Ba₆Mn₅O₁₅ (barium manganese oxide) (R32), temperature: 300
functional: Boltzmann equation in PET-OMat, on a structure that the potential relaxed and DFT didn't
share of the lattice thermal conductivity that is tunnelling between modes at 300 K by the Boltzmann equation in a learned potential: 41.00 %
share of the heat-carrying phonons' scattering that is by four-phonon collisions at 300 K by the Boltzmann equation in a learned potential: 4.0 %
free path beyond which half of the heat is carried at 300 K by the Boltzmann equation in a learned potential: 9.9 nm
lattice thermal conductivity along a at 300 K by the Boltzmann equation in a learned potential: 0.88 W/(m K)
lattice thermal conductivity along b at 300 K by the Boltzmann equation in a learned potential: 0.88 W/(m K)
lattice thermal conductivity along c at 300 K by the Boltzmann equation in a learned potential: 1.89 W/(m K)